First-principles data

[DFT (r2SCAN)] LaRhIrSb₂ (lanthanum rhodium iridium antimonide) (P4/nmm): energy above the convex hull = 0.0 meV per atom, cohesive energy = 5.19 eV/atom, N(E_F) = 0.59 per eV per atom, band value of the electronic specific heat coefficient = 6.90 mJ/(mol K²), D_calc = 10.26 g/cc, SOC-corrected formation energy = -0.861 eV/atom